Calculated properties

We ran DFT-LDA on PdIn2 (I4/mcm) and found that its cell volume (Z = 4) is 233.5 Å³.

When stannite-type copper zinc germanium selenide is calculated with PET-MAD-S 1.6 (machine-learned potential), the unit cell volume (16 atoms) is 349.6 Å³.

When HfAuIn (F-43m) is calculated with r2SCAN meta-GGA, the conventional cell volume (Z = 4) is 265.8 Å³.

When Pd(IO3)2 (palladium iodate) (Pbca) is calculated with GGA-PBE, the unit cell volume is 631.1 Å³, the number of atoms in the cell is 36 and the volume per atom is 17.53 Å³.

When Ba4AuSn (C2/c) is calculated with r2SCAN meta-GGA, the conventional cell volume (Z = 4) is 1089 Å³ and the volume per atom is 45.39 Å³.

When RbZn2NpCl8 (R-3) is calculated with r²SCAN+U, the unit cell volume (hexagonal axes) is 1023 Å³ and the number of formula units Z is 3.

When Nb6Co8Be8Al7 (Fm-3m) is calculated with GGA-PBEsol, the unit cell volume (116 atoms) is 1365 Å³.

We ran HSE06 hybrid DFT on Si7B6O23 (Ima2) and found that its cell volume is 3524 Å³ and its number of atoms in the cell is 144.

When In2B2P3Sb (R3m) is calculated with r2SCAN meta-GGA, the conventional cell volume (hexagonal axes, 24 atoms) is 484.2 Å³.

We ran GGA-PBE on wurtzite zinc sulfide (P63mc) and found that its unit cell volume (4 atoms) is 80.81 Å³.

We ran r2SCAN meta-GGA on BaScCoO6 (P312) and found that its volume of the unit cell is 133.8 Å³, its number of formula units Z is 1 and its volume per atom is 14.87 Å³.

We ran r²SCAN+SOC on Lu8O8H7F (R3m) and found that its conventional cell volume (hexagonal axes) is 846.7 Å³ and its number of formula units Z is 3.

When CdHgS2 (Pca21) is calculated with PET-OMat-S+D3(BJ) (machine-learned potential), the volume of the conventional unit cell (16 atoms) is 409.5 Å³.

When La2NiIr3Si4 (P-4m2) is calculated with r2SCAN meta-GGA, the cell volume is 174.1 Å³, the number of formula units Z is 1 and the volume per atom is 17.41 Å³.

When Ni2TlP2 (I4/mmm) is calculated with r2SCAN meta-GGA, the unit cell volume is 182.6 Å³ and the number of atoms in the cell is 10.

We ran r2SCAN meta-GGA on WAu (Pm-3m) and found that its unit cell volume (Z = 1) is 33.19 Å³.

When Cd4Hg2S3Se3 (P3m1) is calculated with PET-OMat-S (machine-learned potential), the unit-cell volume (Z = 1) is 339.6 Å³ and the volume per atom is 28.30 Å³.

We ran HSE06 hybrid DFT on Fe6WO12 (R-3) and found that its unit-cell volume (hexagonal axes, Z = 3) is 583.1 Å³.

When B1 calcium oxide is calculated with revTPSS, the unit cell volume (Z = 4) is 111.8 Å³.

We ran r2SCAN meta-GGA on CaYAuSe3 (P21/m) and found that its unit-cell volume is 295.9 Å³ and its number of atoms in the cell is 12.

We ran r²SCAN+D3(BJ) on Kr (krypton) (P63/mmc) and found that its conventional cell volume (2 atoms) is 92.67 Å³.

We ran GGA-PBEsol on MgFe2O4 (magnesium ferrite) (I41/amd) and found that its cell volume is 295.6 Å³, its number of atoms in the cell is 28 and its volume per atom is 10.56 Å³.

We ran r²SCAN+U on Lu4HfTi3O14 (Cm) and found that its volume of the unit cell (44 atoms) is 521.8 Å³ and its volume per atom is 11.86 Å³.

We ran GGA-PBEsol on Ba3Sr5Mg (Imm2) and found that its cell volume (Z = 2) is 895.1 Å³.